N3TaZr [Pnma], (001) facet, 12.0 Å slab by r2SCAN meta-GGA → surface electron affinity 4.6 eV
La3Pt [Pnma] by r2SCAN meta-GGA (remark: metallic, and in good metals electrons carry most of the heat) → Pugh's ratio B/G 2.69, speed of sound (longitudinal) 2.72 km s⁻¹, transverse sound velocity 1.36 km s⁻¹, average elastic wave velocity vm 1.52 km s⁻¹, θ_Debye 142 K, κL,min 0.30 W/(m·K)
Ca3I2MgPSb [Pm] by TM → calculated min. direct gap 0.863 eV
C17H12BrF5N2 [P1] by r²SCAN+rVV10 → shortest C–H bond length 1.07 Å, shortest C–F bond length 1.33 Å, shortest C–N bond length 1.33 Å, NN C–C separation 1.36 Å, shortest H–Br bond length 2.57 Å
amorphous Hf35Mg30Al26Ti9 oxide by r2SCAN meta-GGA (remark: a learned potential made the glass) → dielectric constant κ (static) 13.803
Hf2MnRu [P4/mmm] by r2SCAN meta-GGA → D(EF) 0.62 per eV per atom
As4HfNi2Pd2TiZr [Pm] by r²SCAN+SOC (remark: The undoped crystal's own electrons and holes change the coefficient by 10 μV/K or more up to 10²⁰ per cm³ at 300 K, up to 10²¹ at 600 K and up to 10²¹ at 900 K, and the second set's often at heavier doping and lower temperature too. Those values, of which some even have their sign reversed, hang on the overlap, and on giving electrons and holes the same relaxation time. r2SCAN can close a real gap. HSE06 gives these bands no gap) → smallest principal value of intrinsic σ/τ at 300 K 6.2 ×10¹⁸ per Ω m s, smallest principal value of intrinsic σ/τ at 600 K 8.9 ×10¹⁸ per Ω m s, smallest principal value of intrinsic σ/τ at 900 K 11 ×10¹⁸ per Ω m s
CrLi3Np2Se6 [C2/m] by r2SCAN meta-GGA → formation energy relative to the convex hull 51 meV/atom, atomization energy per atom 4.17 eV/atom, ρ_calc 6.19 g/cm3, formation enthalpy with spin-orbit coupling -1.466 eV/atom
LiNbO3-type ZnSnO3 [R3c] by r2SCAN meta-GGA → bulk elastic modulus 195 GPa
HgSe4Zn3 [Pmn2_1], neutral Se vacancy defect (VSe), Se-rich growth, Wyckoff site 4b at x = 0.24, y = 0.66, z = 0.36 by r²SCAN+rVV10 → ΔEf without atomic relaxation 4.09 eV, change in net magnetic moment 0.0 Bohr magnetons
S6Se2TaW3 [P3m1] by DFT-LDA → electronic density of states near the Fermi level (within about 0.4 eV) 0.192 states/eV per atom
AgAuBaS2 [Cmme] by r2SCAN meta-GGA → specific heat capacity at constant volume cV (T = 298 K) 0.236 J/g·K